Calculated properties

rubidium bismuth vanadium iodide RbBiVI<sub>6</sub> (P312); HSE06; calculated min. direct gap: 3.04 eV; calculated band-gap energy (incl. SOC): 2.09 eV
bismuth oxyiodate (Pca2<sub>1</sub>), on the r2SCAN+rVV10 structure; HSE06; calculated min. direct gap: 3.81 eV
CaAu2GeS4 (I222); HSE06; calculated min. direct gap: 2.17 eV; calculated band-gap energy (incl. SOC): 1.63 eV; calculated direct gap E<sub>g</sub>,dir with spin-orbit coupling included: 2.09 eV
MgAl2SiN4 (Pmn21); HSE06; calculated min. direct gap: 5.80 eV